YMgAu2 (Fm-3m) | DFT-r2SCAN | conventional cell volume (16 atoms) 328.2 Å³
La2Ru3Fe3Si4 (P2/m) | DFT-PBEsol | unit cell volume 184.1 Å³ | number of formula units Z 1 | volume per atom 15.34 Å³
VCr3Ni12 (P4/mmm) | DFT-r2SCAN | unit cell volume 175.7 Å³ | number of formula units Z 1 | volume per atom 10.98 Å³
Rh3Co2 (Cmmm) | DFT-PBEsol | volume of the unit cell 124.7 Å³ | number of atoms in the cell 10 | volume per atom 12.47 Å³
PtAuSn4 (P4/mmm) | DFT (LDA) | unit cell volume (6 atoms) 140.4 Å³ | volume per atom 23.40 Å³
Na3LiS4 (P-3m1) | PET-MAD-S 1.6+D3(BJ) (machine-learned potential) | unit cell volume 158.8 Å³ | number of formula units Z 1 | volume per atom 19.85 Å³
Sn2Pb3Se5S (C2/m) | PET-MAD-S 1.6 (machine-learned potential) | unit cell volume 647.0 Å³ | number of formula units Z 2 | volume per atom 29.41 Å³
lime (CaO) | rev-vdW-DF2 | volume of the unit cell 112.0 Å³ | number of formula units Z 4 | volume per atom 14.00 Å³
fcc Sb | DFT (LDA) | unit cell volume (4 atoms) 102.1 Å³ | volume per atom 25.52 Å³
Ti4CoNi3 (Pmma) | DFT-r2SCAN | unit cell volume (16 atoms) 214.2 Å³
Mn2AsTe (Pna2_1) | DFT-r2SCAN | cell volume V (Z = 4) 439.7 Å³
Li3Pd (Fm-3m) | DFT-r2SCAN | unit cell volume (Z = 4) 231.5 Å³ | volume per atom 14.47 Å³
Ti2MnSi2 (P4/mbm) | DFT-r2SCAN | cell volume V (Z = 2) 145.0 Å³
HfZr5MnZn5 (Imm2) | DFT-r2SCAN | volume of the unit cell (24 atoms) 429.0 Å³ | volume per atom 17.88 Å³
Ni4SnAs3 (P-6m2) | DFT-r2SCAN | cell volume 118.3 Å³ | number of atoms in the cell 8 | volume per atom 14.79 Å³
NaLi3O2 (Pn-3m) | rev-vdW-DF2 | conventional cell volume (12 atoms) 120.5 Å³